Calculated properties

We ran HSE06@PBE on tetragonal PbZrO2Se (P4/mmm, #123) (external pressure of 2.5 GPa) and found that its calculated minimum direct energy gap is 1.410 eV.
We ran HSE06 on Ti2GeO6 (C2/m) and found that its calculated band gap is 3.9 eV.
When trigonal TiCrAs2 (P-3m1, #164) (double counting: fixed, kelvin: 600) is calculated with PBEsol+DMFT at 600 K with a fixed double counting, the magnetic-ion PDOS normalized to the total DOS at the poorer DMFT gap edge (0 when the gap is absent or determined by a wide band) is 0.0 %.
We ran r2SCAN+rVV10 on rhombohedral AgSn5Sb3P (R3m, #160) and found that its total magnetic moment per atom is 0.0 μ_B/atom.
We ran r2SCAN on orthorhombic NiPdTe (Pnma, #62) and found that its calculated density is 9.66 g/cc, its cohesive energy is 3.78 eV atom⁻¹ and its Fermi-level density of states is 0.55 per eV per atom.
When hexagonal Mg2Ti3CoBi3 (P63/mcm, #193) is calculated with r2SCAN+rVV10, the calculated density is 7.96 g/cc, the cohesive energy is 3.53 eV atom⁻¹ and the Fermi-level density of states is 0.596 per eV per atom.
When B20 RuSi is calculated with PBEsol, the polycrystalline shear modulus in the Voigt-Reuss-Hill approximation is 110.8 GPa, the isotropic Young's modulus in the Voigt–Reuss–Hill (VRH) scheme is 286.5 GPa, the E − E(CsCl-type) is 11.36 meV/atom, the ν (Hill average) is 0.293 and the longitudinal wave speed c_L in a polycrystal is 6.739 km s⁻¹.
We ran GFN1-xTB (tight binding) on trigonal Al2PAs (P3m1, #156) and found that its volume is 21 A^3/atom.
When tetragonal SrMg2Ge2 (I4/mmm, #139) is calculated with r2SCAN, the calculated density is 4.00 g/cc, the cohesive energy is 3.12 eV atom⁻¹ and the Fermi-level density of states is 0.23 per eV per atom.
When tetragonal Pd5InSe (P4/mmm, #123) is calculated with r2SCAN, the calculated density is 10.41 g/cc, the energy above the convex hull of competing phases is 1 meV/atom, the cohesive energy is 4.04 eV atom⁻¹ and the Fermi-level density of states is 0.46 per eV per atom.
We ran r2SCAN on Ra2Ba2Pd11Cd2 (R-3m) and found that its formation enthalpy is -0.5 eV atom⁻¹.
We ran Slack's formula on r2SCAN's elastic constants on tetragonal ThCO4 (I41/amd, #141) and found that its Slack-model lattice thermal conductivity κ_L at 300 K is 2.0 W/m·K.